At the derived from the RPA on formation and cohesion (on PBEsol's orbitals) level, alpha-SrSi₂ shows an energy of formation of the compound per atom of strontium at the RPA level of -1.11 eV.